1. Pd-Cu-Ag compound Pd4CuAg (space group P4/mmm): DFT (r2SCAN) stiffness matrix element C11 253 GPa, stiffness matrix element C12 96.0 GPa, stiffness matrix element C13 148 GPa, stiffness matrix element C33 195 GPa, stiffness matrix element C44 78.6 GPa, stiffness matrix element C66 30.2 GPa
2. Th3N4 (space group R-3m): DFT (r2SCAN) stiffness matrix element C11 288 GPa, stiffness matrix element C12 175 GPa, stiffness matrix element C13 95.5 GPa, stiffness matrix element C33 176 GPa, stiffness matrix element C44 69.6 GPa, stiffness matrix element C14 41.5 GPa
3. CoTi3V2(PO4)6 (space group P1): r²SCAN+U stiffness matrix element C44 63.3 GPa, stiffness matrix element C55 65.2 GPa, stiffness matrix element C66 61.6 GPa, stiffness matrix element C14 -5.6 GPa, stiffness matrix element C15 -8.3 GPa, stiffness matrix element C16 -9.1 GPa
4. cubic Laves phase LaRh2: DFT (r2SCAN) stiffness matrix element C11 185 GPa, stiffness matrix element C12 127 GPa, stiffness matrix element C44 60.7 GPa
5. sodium zinc cobalt fluoride (Na2ZnCoF6) (space group P21/c): r²SCAN+U stiffness matrix element C44 35.5 GPa, stiffness matrix element C55 26.9 GPa, stiffness matrix element C66 38.9 GPa, stiffness matrix element C15 0.5 GPa, stiffness matrix element C25 1.5 GPa, stiffness matrix element C35 -1.8 GPa
6. Mg-Pd-Au compound Mg6PdAu2 (space group P-3m1): DFT (r2SCAN) stiffness matrix element C11 123 GPa, stiffness matrix element C12 59.6 GPa, stiffness matrix element C13 27.9 GPa, stiffness matrix element C33 129 GPa, stiffness matrix element C44 18.1 GPa, stiffness matrix element C14 -12.6 GPa
7. Sr-Pt-Cu compound Sr4PtCu3 (space group Pmm2): DFT (r2SCAN) stiffness matrix element C44 22.0 GPa, stiffness matrix element C55 22.8 GPa, stiffness matrix element C66 21.1 GPa
8. lanthanum magnesium iridium arsenide (La2MgIr3As4) (space group P-4m2): DFT (r2SCAN) stiffness matrix element C11 194 GPa, stiffness matrix element C12 87.4 GPa, stiffness matrix element C13 104 GPa, stiffness matrix element C33 187 GPa, stiffness matrix element C66 43.8 GPa